Task: estimate the r²SCAN result for SnIn2AuBa (space group I4mm, tetragonal).
Answer: unit cell volume (Z = 2) 281.2 Å³ and volume per atom 28.12 Å³

Q: What does r²SCAN give for La24DyGa7O48 (space group Cm)?
A: The unit cell volume is 2550 Å³ and the number of atoms in the cell is 160.

Task: estimate the r²SCAN result for LaLi2BC2 (space group I4/mmm, tetragonal).
Answer: unit cell volume (12 atoms) 152.9 Å³ and volume per atom 12.74 Å³

Q: What does PBEsol+D3(BJ) give for K2RbOCl (space group P4/mbm, tetragonal)?
A: The unit cell volume is 257.9 Å³ and the number of atoms in the cell is 10.

Task: estimate the PBEsol result for Hg2SnF6 (space group P-62m, hexagonal).
Answer: unit cell volume (9 atoms) 144.7 Å³ and volume per atom 16.08 Å³

Q: What does r²SCAN give for In3HfLi2 (space group P4/mmm, tetragonal)?
A: The unit cell volume is 117.2 Å³ and the number of atoms in the cell is 6.

Q: What does OFR2 give for GaAlAu2S4 (space group I-4, tetragonal)?
A: The unit cell volume is 331.5 Å³ and the number of atoms in the cell is 16.

Task: estimate the r2SCAN+rVV10 result for Ga2Ag3P3 (space group P1, triclinic).
Answer: unit cell volume (Z = 10) 1523 Å³ and volume per atom 19.04 Å³

Task: estimate the rev-vdW-DF2 result for Sc2Ge2Te5 (space group P-3m1, trigonal).
Answer: unit cell volume 256.8 Å³ and number of atoms in the cell 9

Q: What does PBE give for LiCd (space group P-6m2)?
A: The unit cell volume (Z = 1) is 39.87 Å³ and the volume per atom is 19.94 Å³.

Q: What does r2SCAN+rVV10 give for MoHf (space group Pm-3m, cubic)?
A: The unit cell volume (2 atoms) is 35.90 Å³ and the volume per atom is 17.95 Å³.

Q: What does r²SCAN give for AlTlZn2Cl4 (space group Cm, monoclinic)?
A: The unit cell volume (16 atoms) is 437.9 Å³ and the volume per atom is 27.37 Å³.

Q: What does HSEsol give for NbKCs2Se4 (space group P2_12_12_1, orthorhombic)?
A: The unit cell volume (Z = 4) is 1162 Å³.

Task: estimate the GFN1-xTB (tight binding) result for Pb3MgSe4 (space group R-3m).
Answer: unit cell volume (hexagonal axes, 24 atoms) 587.7 Å³

Q: What does PET-MAD-S 1.6 (machine-learned potential) give for LaH3 (space group P63/mmc)?
A: The unit cell volume is 99.09 Å³ and the number of atoms in the cell is 8.

Task: estimate the PET-OMat-S (machine-learned potential) result for WNbV2O8 (space group Imm2, orthorhombic) (remark: doubtful: it relaxed to a cell whose proportions differ from the given one's by over 8%).
Answer: unit cell volume 277.7 Å³, number of atoms in the cell 24 and volume per atom 11.57 Å³

Task: estimate the r²SCAN result for Cu4Mg3Sc (space group Im-3m, cubic).
Answer: unit cell volume (16 atoms) 253.0 Å³ and volume per atom 15.81 Å³

Task: estimate the PBEsol result for Ni2Co2Fe (space group I4mm, tetragonal).
Answer: unit cell volume 105.5 Å³ and number of formula units Z 2

Q: What does r²SCAN give for CsMgAuS2 (space group Cmme)?
A: The unit cell volume is 548.4 Å³ and the number of formula units Z is 4.

Q: What does r²SCAN give for NiY2La (space group P4/mmm, tetragonal)?
A: The unit cell volume (Z = 1) is 108.9 Å³ and the volume per atom is 27.23 Å³.

Q: What does r2SCAN+U give for Tc2CoCdO6 (space group R3, rhombohedral)?
A: The unit cell volume (hexagonal axes) is 335.1 Å³, the number of atoms in the cell is 30 and the volume per atom is 11.17 Å³.

Q: What does rev-vdW-DF2 give for stannous selenide (space group Cc, monoclinic)?
A: The unit cell volume is 216.7 Å³ and the number of formula units Z is 4.

Q: What does r2SCAN+rVV10 give for rock salt lead monosulfide?
A: The unit cell volume is 209.8 Å³, the number of atoms in the cell is 8 and the volume per atom is 26.22 Å³.

Q: What does PBE give for Al2Ga2N3P (space group P3m1, trigonal)?
A: The unit cell volume is 105.4 Å³, the number of atoms in the cell is 8 and the volume per atom is 13.17 Å³.

Q: What does r2SCAN+rVV10 give for Mg5Ni2ZnSb2Te4 (space group R3m)?
A: The unit cell volume (hexagonal axes) is 941.2 Å³, the number of atoms in the cell is 42 and the volume per atom is 22.41 Å³.

Task: estimate the B3LYP result for Zn15GeO16 (space group Cm).
Answer: unit cell volume 796.2 Å³ and number of atoms in the cell 64

Q: What does r2SCAN+D3 give for CuNI (space group P-3m1)?
A: The unit cell volume (Z = 2) is 154.1 Å³.

Task: estimate the PBE result for NaLiClBr (space group R3m).
Answer: unit cell volume (hexagonal axes) 264.3 Å³, number of formula units Z 3 and volume per atom 22.03 Å³

Task: estimate the PBEsol result for Ga3AlRb4Si2Ge2 (space group Imm2, orthorhombic).
Answer: unit cell volume 701.9 Å³ and number of atoms in the cell 24

Task: estimate the r2SCAN+rVV10 result for indium metal (space group P-3m1, trigonal).
Answer: unit cell volume (50 atoms) 1381 Å³

Q: What does r²SCAN give for Rh3ZrY2 (space group P-3m1, trigonal)?
A: The unit cell volume (6 atoms) is 115.1 Å³.

Q: What does r²SCAN give for HfAlC (space group P3)?
A: The unit cell volume (72 atoms) is 1007 Å³.